compound & symmetry & theory & result \\
\hline
YCo$_2$GeSi & I4mm, No. 107 & r2SCAN meta-GGA & formation energy -0.66 eV atom⁻¹ \\
LiMnP2O7 & C2 & r²SCAN+U & energy above the hull (EAH) 0.0 meV per atom; D$_{calc}$ 3.35 g/cm^3 \\
La4Te3S & R-3m & r²SCAN+rVV10 & unscreened Drude ħω_p 2.85 eV; minimum Drude plasma frequency over polarization directions 2.46 eV; lowest bulk plasmon energy 10.60 eV; fraction of incident sunlight absorbed by an opaque specimen 51 %; T$_{vis}$ of a 10 nm film 72 %; spectral extent of optical hyperbolicity 0.00 eV \\
Ca$_2$Ir$_4$ZnP$_3$ & P$\bar{4}$m2, No. 115 & r2SCAN meta-GGA & Ir 5d electron count per atom (filled states) 8.1; band center ε_5d − E$_F$ of occupied Ir states -3.36 eV; Zn 3d electron count per atom (filled states) 9.9; band center ε_3d − E$_F$ of occupied Zn states -7.71 eV; P 3p electron count per atom (filled states) 3.7; band center ε_3p − E$_F$ of occupied P states -5.25 eV \\